Simulation summary

MgCu2SiTe4 in I-42m by DFT-PBEsol → unit cell volume (Z = 2) 435.1 Å³
Sr2ZrSnO6 in Pmna by vdW-DF2 → unit cell volume (Z = 2) 297.7 Å³, volume per atom 14.88 Å³